r2SCAN+rVV10 gives RbPuSnBr6 (space group P1) an unsigned on-site spin magnetic moment (Pu, w/ SOC) of 4.62 μ_B and a total spin moment (SOC included) of 4.86 μB per formula unit.

r2SCAN gives EuMnSbF (space group P4/nmm) an unsigned on-site spin magnetic moment (Eu, w/ SOC) of 6.69 μ_B and an unsigned on-site spin magnetic moment (Mn, w/ SOC) of 4.06 μ_B.

r2SCAN+U gives La2CoPtO6 (space group R-3) an unsigned on-site spin magnetic moment (Co, w/ SOC) of 2.55 μ_B.

r2SCAN+rVV10 predicts that InTa4Te6Se2 (space group Imm2) has an unsigned on-site spin magnetic moment (Ta, w/ SOC) of 0.14 μ_B and a total spin moment (SOC included) of 0.96 μB per formula unit.

r2SCAN+rVV10 gives K3Ce3PaSe8 (space group R-3m) an unsigned on-site spin magnetic moment (Ce, w/ SOC) of 1.00 μ_B, an unsigned on-site spin magnetic moment (Pa, w/ SOC) of 0.88 μ_B and a total spin moment (SOC included) of 2.04 μB per formula unit.

r2SCAN+U+rVV10 gives Tl2NiBr5 (space group I4mm) an unsigned on-site spin magnetic moment (Ni, w/ SOC) of 1.30 μ_B and a total spin moment (SOC included) of 1.01 μB per formula unit.

r2SCAN+U predicts that Rb3CuHg2F9 (space group C2/m) has an unsigned on-site spin magnetic moment (Cu, w/ SOC) of 0.79 μ_B.

r2SCAN gives CsRb2OsO4 (space group I-4m2) an unsigned on-site spin magnetic moment (Os, w/ SOC) of 0.32 μ_B.